Calculated properties

Q: What does r2SCAN give for NiHfSi (space group Pnma)?
A: The orientation-averaged linear expansion coefficient α(300 K) is 8.2 ppm/°C, the linear thermal expansivity α averaged over the range 300–1000 K is 8.9 ppm/°C, the mean linear CTE at room temperature (full QHA) is 8.5 ppm/°C, the mean Gruneisen coefficient γ(300 K) is 1.72, the rate of pressure rise with temperature at constant volume at room temperature is 4.4 MPa/K and the ΔVZP/V_static is 0.43 % of volume.

Q: What does r2SCAN+rVV10 give for a neutral missing S atom (v_S) in Au2BaS2 (space group I4_1/amd) (S-rich chemical potentials)?
A: The defect formation energy without geometry optimisation is 3.72 eV and the change in total magnetization is 0.0 Bohr magnetons.

Q: What does r2SCAN + SOC give for hole carriers in PdTeI2 (space group P-1) (remark: The undoped crystal's own electrons and holes change the coefficient by 10 μV/K or more up to 10¹⁸ per cm³ at 300 K, up to 10²⁰ at 600 K and up to 10²⁰ at 900 K, and the second set's often at heavier doping and lower temperature too. Those values, of which some even have their sign reversed, hang on the gap, and on giving electrons and holes the same relaxation time. r2SCAN usually makes a gap too narrow. HSE06 gives these bands a gap of 0.49 eV)?
A: The S (300 K, doping 1e+18 cm⁻³) is 172 μV/K, the S (300 K, doping 1e+19 cm⁻³) is 294 μV/K, the S (300 K, doping 1e+20 cm⁻³) is 132 μV/K and the S (300 K, doping 1e+21 cm⁻³) is 64 μV/K.

Task: estimate the r2SCAN+rVV10 result for the (001) surface of BaHfSe3 (space group Pnma).
Answer: surface energy γ 0.7 J/m^2

Task: estimate the SCAN+rVV10 result for Ti3AlN (space group Pm-3m) (+3% biaxial strain in the (111) plane).
Answer: cell volume per atom 14 Å3/atom

Task: estimate the r2SCAN result for Zr3TiNb2Ge4 (space group Amm2) (+6.75% shear strain between [001] and [010]).
Answer: DOS near EF (about ±0.2 eV) 0.464 states/eV per atom, E(ε) − E(0) 24.81 meV atom⁻¹ and stress in shear 6.450 GPa

Q: What does MACE-MPA-0 (machine-learned potential) give for SnAl2Sr3O9 (space group P-3m1)?
A: The elastic stiffness c44 is 73.58 GPa, the isotropic Poisson ratio (VRH) is 0.295, the vL (polycrystal) is 6.895 km/s, the transverse acoustic velocity vT in polycrystalline form is 3.720 km/s and the θD from elastic constants is 537.2 K.

Task: estimate the r2SCAN result for rhombohedral nickel subselenide(10-11) (space group R32) (NiSe termination above Ni).
Answer: perpendicular relaxation of the outermost nickel atoms away from the slab's central plane -0.17 angstrom and perpendicular relaxation of the outermost selenium atoms away from the slab's central plane 0.08 angstrom

Q: What does r2SCAN with HSE06 band edges give for Tm at the Ca position (Tm_Ca) in Ca3SbBO3 (space group P6_3/mmc) (crystallographic site 2b, atomic coordinates (0, 0, 0.25)) (remark: further charges may be stable)?
A: The ZPL (h⁺ capture at q = 0) is 2.54 eV, the E_rel (h⁺ capture at q = 0) is 0.34 eV, the mean phonon energy ħω for hole capture at q = 0 is 53 meV, the Huang–Rhys factor S (lower bound, hole capture, q = 0) is 6.3, the classical barrier height Eb for nonradiative h⁺ capture at q = 0 is 3.57 eV and the Eem (radiative h⁺ capture, initial charge 0) is 2.20 eV.

Task: estimate the r2SCAN+U shifted to the HSE06 gap result for Cr3SbP6O24 (space group P1).
Answer: calculated optical absorption onset relative to Eg 0.01 eV, direct-transition absorption onset at α = 10 × 10⁴ cm⁻¹ 1.20 eV, α_direct at λ = 589 nm 15 per μm and photovoltaic efficiency limit of a 0.5 μm film from direct optical transitions 32.9 %

Task: estimate the r2SCAN result for Ta2Hf7C4N5 (space group Fm-3m).
Answer: density 13.62 g/cm³, cohesive energy 7.85 eV per atom and electronic DOS g(EF) 0.22 per eV per atom

Q: What does r2SCAN give for ZnCu2SiSe2S2 (space group Fmm2) (remark: signs depend on the cell's orientation)?
A: The r42^ion is -0.31 pm/V, the r23^ion is -0.09 pm/V, the r51^ion is 0.68 pm/V, the r33^ion is 0.11 pm/V and the r13^ion is 0.28 pm/V.